Computed values

compound, symmetry, functional, result
CaCuMg6O8, P4/mmm, r2SCAN+U, unit cell volume 159.2 Å³; number of atoms in the cell 16; volume per atom 9.950 Å³
hexagonal diamond Si, P63/mmc, SCC-DFTB (tight binding), unit cell volume 81.47 Å³; number of atoms in the cell 4
Ba4Zr3O10, I4/mmm, rigid-ion Morse (force field), unit cell volume (34 atoms) 534.4 Å³
Ta2Ni3CuGa2, Pn-3m, r2SCAN, unit cell volume (Z = 2) 210.6 Å³
SrY2S4, P2/m, PBEsol, unit cell volume (Z = 1) 183.7 Å³; volume per atom 26.24 Å³
TaSTe, F-43m, PBEsol, unit cell volume (48 atoms) 1138 Å³
PbCo2(HPO3)3, R3m, r2SCAN+U, "unit cell volume (hexagonal axes, 54 atoms) 625.9 Å³"
Rb2NaVO4, I-4, r2SCAN, unit cell volume (Z = 2) 288.6 Å³
Ra2YIrO6, Fm-3m, r2SCAN, unit cell volume (Z = 4) 601.6 Å³; volume per atom 15.04 Å³
AuIn2AsS2, I-4m2, mBEEF, unit cell volume 307.5 Å³; number of formula units Z 2
Zr2Ta2Au, I4/mmm, PET-OMAD-S (machine-learned potential), unit cell volume 190.8 Å³; number of atoms in the cell 10
CuMn14S14At, I-4, r2SCAN+U, unit cell volume 1356 Å³; number of formula units Z 2
YAlCO, R-3m, SOGGA11, "unit cell volume (hexagonal axes, 24 atoms) 322.7 Å³"
Be3ScN3, P63/mmc, LAK, unit cell volume (14 atoms) 115.1 Å³
CsNaCd2Sb2, P-3m1, r2SCAN, unit cell volume 197.2 Å³; number of atoms in the cell 6; volume per atom 32.87 Å³
KIBr2, R-3m, PBEsol+D3, "unit cell volume (hexagonal axes, 12 atoms) 533.5 Å³"
OsSb2, Pa-3, PBE, unit cell volume 275.3 Å³; number of atoms in the cell 12
ordered GaP0.25Sb0.75, Amm2, PBE, unit cell volume (16 atoms) 442.0 Å³
iron pyrite (FeS2), -, PBE+U, unit cell volume 214.2 Å³; number of atoms in the cell 12
Ca2ReNi2, C2/m, HSE06, unit cell volume (Z = 2) 191.9 Å³
Li2AlGaI8, I-42m, rev-vdW-DF2, unit cell volume (24 atoms) 834.9 Å³; volume per atom 34.79 Å³
TcPdAl2, Fm-3m, PBE, unit cell volume (Z = 4) 225.6 Å³
ordered CdSe0.5Te0.5, P3m1, Stillinger-Weber (force field), unit cell volume (4 atoms) 122.9 Å³
GdScO3, Pnma, B3LYP, unit cell volume (Z = 4) 256.2 Å³; volume per atom 12.81 Å³
CSi7, Cm, PET-OMat-S (machine-learned potential), unit cell volume (Z = 2) 279.8 Å³
LaAg3O4, Pm-3n, HSE06, unit cell volume 228.7 Å³; number of formula units Z 2
NaBePO4, I-4, r2SCAN, unit cell volume (14 atoms) 159.9 Å³
Se, P3121, LDA, unit cell volume (3 atoms) 69.04 Å³
MoVIr2, P4/mmm, PET-OMat-S (machine-learned potential), unit cell volume 57.76 Å³; number of atoms in the cell 4
Hf4Ru5In, P4/mmm, r2SCAN+SOC, unit cell volume 167.6 Å³; number of formula units Z 1
Au2CuPbTe4, I-42m, HSE12, unit cell volume 494.0 Å³; number of atoms in the cell 16
ordered Hf0.5Zr0.5N, P4/mmm, revTPSS, unit cell volume 47.02 Å³; number of atoms in the cell 4